At the r2SCAN meta-GGA level, Zr5Ru4Rh (P4/mmm, no. 123) shows a compression modulus of 190 GPa. According to HSE06 hybrid DFT, MoCuAl (Fmmm, no. 69) has a lowest Γ-point phonon frequency excluding acoustic modes (imaginary reported as negative) of 103.5 cm⁻¹. According to r2SCAN+rVV10, 1L-MoSSe (Se side down) contacted by PdBi2 has an unrelaxed work of separation W_sep of 0.346 J/m2, a vertical separation d_z at the interface of 3.55 Å, a work function Φ of the contact of 3.813 eV and a sheet-induced vacuum level shift of 1.068 eV. According to DFT (PBEsol), LaFeSi3 (I4mm, no. 107) has an average DOS within approximately ±0.2 eV of the Fermi level of 0.450 states/eV per atom. According to r2SCAN+rVV10 with HSE06 band edges, antisite Ag on the Zn sublattice (AgZn) in AgZn2AlTe4 (I-42m, no. 121) has a transition level ε(−/0) measured from the VBM of 0.17 eV and a transition level ε(−/0) measured down from the CBM of 1.91 eV. At the DFT (PBEsol) level, Ti4CdAg (P4/mmm, no. 123) shows a lowest Γ-point phonon frequency excluding acoustic modes (imaginary reported as negative) of 70.60 cm⁻¹, a phonon contribution to the basal-plane electrical resistivity at 300 K of 50.63 micro-ohm cm, a c-axis resistivity due to electron-phonon scattering at 300 K of 34.60 micro-ohm cm, a λ of 0.411 and an electron MFP at 300 K of 4.838 nm. According to r2SCAN meta-GGA, the (10-10) face of La3MnGaS7 (P6_3, no. 173) (S-terminated, with S and La beneath) has a filled surface-state position with respect to the VB maximum of 0.26 eV and a directionally averaged tensile surface stress of 1.1 N/m. At the r2SCAN+U level, kieserite-type MnSeO4·H2O shows an isochoric specific heat capacity (298 K) of 0.657 J/g·K. At the r2SCAN meta-GGA level, CaMgAu2Al2 (P-3m1) shows a Fermi-level DOS including spin-orbit effects of 0.35 per eV per atom. According to r2SCAN meta-GGA, Y6GeP2S3 (C2/m, no. 12) has a modulus of rigidity of 59.8 GPa, a Young's modulus of 146 GPa, a Poisson ratio (ν) of 0.22, a density of 4.68 g/cm3, an incompressibility K of 87.2 GPa and an A^U of 0.49. According to r2SCAN+rVV10, ZrHSe (Cm, no. 8) has a magnetic moment per atom of 0.0 Bohr magnetons per atom. According to r2SCAN+rVV10, dititanium nitride (110) (P4_2/mnm) on top of TiW (110) (Fd-3m) [bcc (110)] has a W_sep of 4.10 J/m2, a minimum interfacial distance of 2.09 Å and a V_CPD of -0.93 eV. At the r2SCAN meta-GGA level, Pd7Ni (Fm-3m, no. 225) shows a lowest Γ-point phonon frequency excluding acoustic modes (imaginary reported as negative) of 85.81 cm⁻¹. According to r2SCAN meta-GGA, Sc5NiIn2 (Pbam, no. 55) has a zz component of the Ni electric-field-gradient tensor in its principal axis system of 4.87 ×10²¹ V/m², a Ni quadrupolar asymmetry parameter η_Q of 0.18, a magnitude of the Ni quadrupole coupling constant of 19.1 MHz, a highest pure quadrupole resonance frequency of nickel of 9.59 MHz, a zz component of the In electric-field-gradient tensor in its principal axis system of 11.0 ×10²¹ V/m² and an In quadrupolar asymmetry parameter η_Q of 0.12. At the r2SCAN meta-GGA level, Cu5ZnSi (Cmcm, no. 63) shows a bandwidth of hyperbolic dispersion of 0.00 eV and an average interband contribution to Im(ε) in the 800–2500 nm range of 36. According to r2SCAN+rVV10, K3WOS3Cl (Pca2_1, no. 29) has an electron DOS mass m_de of 1.8 mₑ, an effective density of states in the conduction band at 300 K of 6e+19 cm⁻³, an energy separation to the next conduction band of 0.02 eV, an effective mass (holes) of 3.6 mₑ, a hole DOS effective mass of 3.3 mₑ and an effective density of states in the valence band at 300 K of 1.5e+20 cm⁻³.